r2SCAN+rVV10 gives amorphous Ti59Hf41 oxide (remark: a learned potential made the glass) a density of 6.341 g/cm³, a Young's modulus of 140.574 GPa, a mean coordination of the cations of 6.030, a mean bond length of 2.019 Å and a formation energy of -3.477 eV/atom.
r2SCAN+rVV10 gives LiRuCl6 in C2/m, monoclinic an energy of formation of -1.0 eV per atom.
DFT-r2SCAN gives a (110)-oriented Mn5Co surface in Cmmm, orthorhombic (Mn-terminated, with Co beneath) a work function of 3.9 eV.
HSE06 + SOC gives electrons in AgScTe2 in P-3m1 a highest power factor over relaxation time (300 K) of 15 ×10¹⁰ W/(m K² s), a highest power factor over relaxation time (600 K) of 47 ×10¹⁰ W/(m K² s) and a highest power factor over relaxation time (900 K) of 84 ×10¹⁰ W/(m K² s).
PBEsol+DMFT gives Co2HfSi2 in I4/mmm (+1% uniaxial strain along [110]) a largest lasting moment of a d shell in the paramagnet of 0.139 μB, a largest instantaneous moment of a d shell of 1.349 μB and a mass enhancement of the quasiparticles of 1.255.
DFT-r2SCAN gives YBi(BO3)2 in R-3, rhombohedral a bulk modulus of 139 GPa.
r2SCAN+U gives Mn3FeO8 in P6_3mc, hexagonal a nearest neighbours (Mn–O) of 1.89 Å and a nearest neighbours (Fe–O) of 1.92 Å.
vdW-DF2 gives a (010)-oriented BeGeN2 surface in Pna2_1, orthorhombic (11.8 Å thick film) a surface electron affinity of 3.9 eV.